Simulation summary

[r²SCAN+SOC] Zn₄TeSe₃ (No. 160) (remark: The undoped crystal's own electrons and holes change the coefficient by 10 μV/K or more up to 10¹⁸ per cm³ at 900 K, and the second set's often at heavier doping and lower temperature too. Those values hang on the gap, and on giving electrons and holes the same relaxation time. r2SCAN usually makes a gap too narrow. HSE06 gives these bands a gap of 1.24 eV): intrinsic S at T = 600 K (DOS scattering model) = -640 μV/K
[r²SCAN+U] MnSnSbO6 (C2/c): manganese 3d occupation number per atom = 4.8, barycentre of the filled part of the Mn 3d band referenced to the valence band edge E_v = -3.62 eV, tin 5s occupation number per atom = 0.6, barycentre of the filled part of the Sn 5s band referenced to the valence band edge E_v = -6.80 eV, tin 5p occupation number per atom = 0.9, barycentre of the filled part of the Sn 5p band referenced to the valence band edge E_v = -4.31 eV
[DFT (r2SCAN)] Sc₆Co₅Ni (No. 65): average volume of scandium atoms by Bader partitioning = 10.8 Å³, average volume of cobalt atoms by Bader partitioning = 20.3 Å³, average volume of nickel atoms by Bader partitioning = 20.8 Å³
[r²SCAN+U+rVV10] Rb₃Cd₂MnCl₉ (No. 164): Curie–Weiss temperature = -27 K